According to DFT-r2SCAN, a dilute solid solution of rhodium in θ-tantalum mononitride in P-6m2, #187 (remark: it replaces Ta) has a heat of solution at saturation of 2.85 eV, a change of volume of 0.2 Å³ per solute atom and a solute moment of 0.6 μB.